Calculated properties

formula & symmetry & case & theory & remark & result \\
\hline
monoclinic Zn2InO2(PO4) & No. 15 & conduction electrons & HSE06 with spin–orbit coupling & - & maximum S²σ/τ at 300 K 2.5 ×10¹⁰ W/(m K² s); maximum S²σ/τ at 600 K 6.8 ×10¹⁰ W/(m K² s); maximum S²σ/τ at 900 K 12 ×10¹⁰ W/(m K² s) \\
orthorhombic Au2GeS3 & No. 36 & - & r2SCAN and r2SCAN+rVV10 & signs depend on the cell's orientation & electronic contribution to the Pockels coefficient r23 1.91 pm/V; electronic contribution to the Pockels coefficient r13 1.82 pm/V; electronic contribution to the Pockels coefficient r42 1.84 pm/V; electronic contribution to the Pockels coefficient r51 1.34 pm/V; electronic contribution to the Pockels coefficient r33 0.09 pm/V \\
Sr2YAu4Ga3 & P-4m2 & - & r2SCAN meta-GGA & - & intraband plasma frequency 3.84 eV; rms Fermi velocity ⟨v_F²⟩^(1/2) 5.49 ×10⁵ m/s; ρλ 19.0 ×10⁻¹⁶ Ω m²; plasma frequency along the direction where it is lowest 2.85 eV; max. plasma freq. 4.25 eV; ρλ product along the best axis 15.5 ×10⁻¹⁶ Ω m² \\
monoclinic Sc4PSeS2 & No. 10 & ε_biax = -2% in the (100) plane & r2SCAN meta-GGA & - & mean density of states in a window of roughly ±0.2 eV centred on E_F 0.407 states/eV per atom; E_strained − E_unstrained 8.058 meV per atom; average in-plane normal stress (+ tensile, − compressive) -3.384 GPa \\
monoclinic LiPH2Se2(111) surface & No. 12 & - & r2SCAN meta-GGA & - & E_surf 0.11 J m-2 \\
tetragonal HgAs2 & No. 92 & temperature: 600, bands: hse06, carriers: electrons, doping: 19 & AMSET without the carriers' screening of phonons (r2SCAN's bands fitted to HSE06's, with spin-orbit coupling) & - & electron mobility at 600 K (AMSET) 350 cm2/V·s; electron drift mobility along the second-best axis at T = 600 K from AMSET 348 cm2/V·s; ratio of POP to total scattering rate for electrons in the pristine crystal at T = 600 K 96 %; electron POP scattering rate at 600 K (undoped crystal) 39.8 per ps; μ_e (n = 10¹⁹ cm⁻³, 600 K, AMSET) 288 cm2/V·s; electrical conductivity at an electron concentration of 10¹⁹ cm⁻³ and 600 K (AMSET) 462 S/cm \\
monoclinic BaAg(SO4)2 & No. 12 & - & r2SCAN meta-GGA & - & elastic constant C11 44.4 GPa; elastic constant C12 21.5 GPa; elastic constant C13 21.3 GPa; elastic constant C22 126 GPa; elastic constant C23 63.3 GPa; elastic constant C33 100 GPa \\
trigonal HfZr2N3 & No. 164 & - & r2SCAN meta-GGA & - & density of states at the Fermi level with spin-orbit coupling 0.32 per eV per atom; cohesive energy with SOC 7.18 eV/atom \\
rhombohedral K6Na2MnW6O24·12H2O & No. 166 & - & r2SCAN+U & - & slope of E_g versus pressure 46.7 meV/GPa; calculated hydrostatic deformation potential of the gap (dE_g/dlnV) -1.69 eV; calculated direct band gap deformation potential ∂E_g,dir/∂ln V -1.75 eV; bulk modulus −V(∂P/∂V) 36.3 GPa \\
monoclinic Ba2SrAl2As4 & No. 12 & - & sX-LDA & - & calculated smallest direct gap 0.420 eV \\
monoclinic Ni2ZnP2 & No. 12 & - & r2SCAN meta-GGA & metallic, and in good metals electrons carry most of the heat & ratio of bulk modulus to shear modulus 2.41; longitudinal sound velocity 6.10 km/s; transverse elastic wave velocity v_t 3.15 km/s; mean sound speed 3.53 km/s; θ_Debye 447 K; minimum lattice contribution to the thermal conductivity 1.3 W/m·K \\
tetragonal SrHfN2 & No. 129 & - & r2SCAN meta-GGA & - & bulk modulus B 122 GPa \\
monoclinic ZrTi2NiPd3As4 & No. 6 & - & r2SCAN meta-GGA & - & elastic constant C46 -1.6 GPa \\
tetragonal V2Ru3Zn(100) surface & No. 123 & terminated by a half-occupied layer of V2Zn, with 3 Ru beneath & r2SCAN meta-GGA & - & surface relaxation Δz of the outer V atoms (relative to the slab center, outward positive) -0.12 angstrom; surface relaxation Δz of the outer Zn atoms (relative to the slab center, outward positive) -0.12 angstrom \\
MgSbSeSI & C2/m & - & DFT (PBEsol) & - & electron effective mass 0.30 m_e \\
CaY3 & P63/mmc & Hf substituting for Ca, 1 in 6 & HSE06 hybrid DFT & - & mean density of states in a window of roughly ±0.4 eV centred on E_F 1.401 states/eV per atom \\
K3Li2AlF9 & P-3m1 & - & r2SCAN meta-GGA & - & optical dielectric constant (real part, 633 nm) 1.3; Im(ε) at 633 nm 0.04 \\
orthorhombic TaNi2Te2 & No. 62 & - & r2SCAN+rVV10 & - & calculated monolayer band gap 0.00 eV \\
CaMg2P2 & P-3m1 & - & r2SCAN meta-GGA & - & hole effective mass in the ab plane 1.2 m_e; c-axis hole effective mass 0.25 m_e \\
monoclinic Sr2Mg2Pt2Si3Ge & No. 5 & - & DFT (PBEsol) & - & atomic volume 19.2 Å3/atom \\
tetragonal Li2BaCoO4 & No. 121 & - & r2SCAN with spin–orbit coupling & - & magneto-crystalline anisotropy energy density K_MCA 0.10 MJ/m³; E_MCA 0.065 meV per magnetic atom; μ₀H_K 0.45 T; dimensionless magnetic hardness (κ) 0.63; upper limit of the energy product 63 kJ/m³; magnetization due to electron spin 0.56 T \\
C-type AlP3O9 & Cc & - & r2SCAN, static, by perturbation theory & - & static SHG d_max (parallel polarizations) 0.17 pm/V; static powder d_eff 0.104 pm/V \\
LaSn2 & Cmmm & - & PBEsol with spin–orbit coupling & - & λ_e-ph 0.53; share of the total EPC constant due to the three lowest-frequency phonon branches 36 %; superconducting transition temperature 0.84 K; superconducting critical temperature T_c (anisotropic calculation) 0.90 K; McMillan T_c 0.98 K; critical temperature T_c estimated with the Allen–Dynes equation 1.0 K \\
monoclinic SrMg9Cu3 & No. 12 & - & r2SCAN meta-GGA & - & width of the hyperbolic region 0.00 eV; avg. Im ε_inter for λ from 800 to 2500 nm 53 \\
triclinic Na2PdSnF8 & No. 2 & - & r2SCAN meta-GGA & - & calculated smallest same-k valence-to-conduction gap with SOC 1.67 eV \\
hexagonal Sc6RuTe2 & No. 189 & - & rSCAN & doubtful: the cells may differ in a second way, such as a distortion that only some of them made, so their differences needn't come from the stated change & mean density of states in a window of roughly ±0.2 eV centred on E_F 0.987 states/eV per atom \\
monoclinic CdZnTeSe & No. 9 & - & r2SCAN+rVV10 & - & m_h* (11° from a*) 0.24 m_e; b-axis hole effective mass 0.78 m_e; hole effective mass at 11° from the c axis 1.5 m_e \\
monoclinic Ag2Al & No. 11 & - & r2SCAN meta-GGA & - & unscreened Drude plasma frequency ħω_p 6.76 eV; lowest bare plasma energy over all polarisations 6.66 eV; lowest plasmon energy 9.70 eV; plasmonic figure of merit −ε′/ε″ at 633 nm 0.66; solar absorptance of an opaque sample 26 %; luminous transmittance T_lum for a 10 nm thin film 23 % \\
tetragonal Hg3SnSe2Te2 & No. 99 & - & DFT-LDA & - & mean density of states in a window of roughly ±0.2 eV centred on E_F 0.413 states/eV per atom \\
trigonal Gd2TeS2 & No. 164 & - & r2SCAN+rVV10 & - & electric field gradient (EFG) V_zz at gadolinium nuclei 4.73 ×10²¹ V/m²; η of the EFG at Gd 0.01; unsigned quadrupole coupling constant (QCC) of Gd 145 MHz; highest nuclear quadrupole resonance frequency of gadolinium 72.7 MHz; electric field gradient (EFG) V_zz at tellurium nuclei -1.36 ×10²¹ V/m²; η of the EFG at Te 0.02 \\
Ti3Ni3GeSi2 & P-62m & on the lattice of Ti3Pd3GeSi2 & DFT (PBEsol) & - & mean density of states in a window of roughly ±0.2 eV centred on E_F 0.661 states/eV per atom \\
tetragonal Dy2NiCu3Si4 & No. 115 & - & r2SCAN meta-GGA & - & atomic volume 15.3 Å3/atom \\